Computed values

compound & symmetry & case & functional & result \\
\hline
monoclinic Ga$_{2}$Mg$_{3}$Se$_{6}$ & C2, monoclinic & - & HSE06 hybrid DFT & theoretical direct gap E$_{g}$^dir 2.51 eV; theoretical SOC-corrected band gap 2.44 eV; calculated density 3.97 g/cm³; energy relative to competing phases 28 meV per atom \\
tetragonal MgCuAgGeTe$_{4}$ & I-4, tetragonal & temperature: 300, mass of: Cu, mass: 107.9 & Boltzmann equation in r2SCAN, with Cu's mass set to 107.9 & orientation-averaged phonon thermal conductivity at room temperature from the Boltzmann transport equation using r²SCAN and a modified mass for one element 2.14 W/mK; lattice thermal conductivity along the most conductive direction at room temperature (BTE, r2SCAN, atomic mass of one element changed) 2.16 W/mK; minimum over directions of the lattice thermal conductivity κ$_{l}$ at room temperature from r2SCAN Boltzmann transport with mass substitution on one element 2.09 W/mK; κ$_{lat}$ anisotropy ratio (max/min) at room temperature from the r2SCAN phonon BTE with mass substitution on a single element 1.03; orientationally averaged lattice thermal conductivity κ$_{l}$ at room temperature with monoisotopic elements and mass substitution on one species (Peierls–Boltzmann equation, r2SCAN) 2.15 W/mK; mean relative phonon linewidth at room temperature (BTE, r2SCAN, one element's mass changed) 2.53 % \\
tetragonal SnZn$_{2}$Rh$_{5}$La$_{2}$ & P4/mbm, tetragonal & 119Sn Mössbauer spectrum & r2SCAN meta-GGA & δ$_{IS}$ (Sn, rel. to CaSnO$_{3}$ or SnO$_{2}$) 1.50 mm/s; Mössbauer quadrupole splitting of tin -0.37 mm/s; zz component of the Sn electric-field-gradient tensor in its principal axis system 4.42 ×10²¹ V/m²; asymmetry parameter η of the Sn EFG tensor 0.00 \\
PrPtSn & P-62m & - & r2SCAN meta-GGA & ρ × λ (worst axis) 56.2 ×10⁻¹⁶ Ω m² \\
trigonal Co$_{2}$RaF$_{6}$ & P-31m, trigonal & - & r2SCAN+U & distance between the nearest cobalt and fluorine atoms 2.05 Å; distance between the nearest radium and fluorine atoms 2.68 Å \\
orthorhombic MoTa$_{2}$Si$_{6}$ & C222, orthorhombic & - & r2SCAN meta-GGA & zz component of the Ta electric-field-gradient tensor in its principal axis system -8.68 ×10²¹ V/m²; asymmetry parameter η of the Ta EFG tensor 0.28; Ta NQCC (absolute value) 665 MHz; highest-frequency Ta NQR line 141 MHz; zz component of the Mo electric-field-gradient tensor in its principal axis system -2.86 ×10²¹ V/m²; asymmetry parameter η of the Mo EFG tensor 0.87 \\
orthorhombic AgLuBaS$_{3}$ & Cmcm, orthorhombic & - & DFT (PBEsol) & harmonic mean of the directional hole effective masses 0.519 m0; median optical transition energy 5.157 eV \\
CsSrCdBr5 & C2/c & - & r2SCAN+rVV10 & mean atoms-in-molecules (AIM) basin volume for Cs 40.1 Å^3; mean atoms-in-molecules (AIM) basin volume for Sr 19.6 Å^3; mean atoms-in-molecules (AIM) basin volume for Cd 21.5 Å^3; mean atoms-in-molecules (AIM) basin volume for Br 44.8 Å^3 \\